Computed values

r2SCAN0 run on BiInO₃ in Pnma, orthorhombic finished: calculated band gap = 4.70 eV
HSE run on InAl₃P₄ in P-43m, cubic, In 3d5/2 XPS peak finished: binding energy from the valence band top = 440.75 eV
HSE run on NaP in P212121, interstitial H finished: transition level above valence band (+1/-1) = 1.04 eV, transition level below conduction band (+1/-1) = 0.51 eV
r²SCAN run on La₃Cu₄Si₄ in Immm, orthorhombic finished: shear modulus = 59.3 GPa, Young's modulus = 148 GPa, Poisson ratio = 0.25, density = 6.09 g/cm³, hydrostatic bulk modulus = 96.8 GPa, universal anisotropy index = 0.06
r²SCAN run on Fe2ScIrO6 in P-3m1 finished: density = 6.69 g/cm³, energy above competing phases = 103 meV/atom, cohesive energy = 5.67 eV/atom
r2SCAN+rVV10 run on Au (111) coating on PbF₂ (111) (remark: this method failed a lab check: a work of adhesion's change between two substrates) finished: work of separation = 0.52 J/m², work of adhesion (at most twice the metal's surface energy) = 0.52 J/m², contact angle = 125 degrees
GGA-PBEsol run on BeCd3SeTe3 in Cm finished: lowest optical phonon at the zone centre (negative if imaginary) = 25.83 cm⁻¹
r2SCAN+rVV10 run on C₁₈H₁₆O₄ in P-1, triclinic finished: formation energy = -0.21 eV/atom
r2SCAN+rVV10 run on In₂SnTe₄ in P-42m, tetragonal finished: mean Bader charge (In) = 0.82 e, mean Bader charge (Sn) = 0.66 e, mean Bader charge (Te) = -0.57 e
GFN1-xTB (tight binding) run on NbMo₃S₂Se₆ in P3m1, trigonal (remark: doubtful: it relaxed to a cell whose proportions differ from the given one's by over 8%) finished: density of states within about 0.4 eV of the Fermi level = 0.282 states/eV per atom
PBEsol + spin-orbit coupling run on InSb2Te4 in R-3m finished: plasma energy (a) = 3.8 eV, plasma energy (c) = 4.3 eV
HSE run on Ag10Si3S11 in P-1, Sr on Ag's site, site 2i at 0.39 0.97 0.3 (remark: further charges may be stable) finished: transition level above valence band (+1/0) = 1.98 eV, transition level below conduction band (+1/0) = 0.03 eV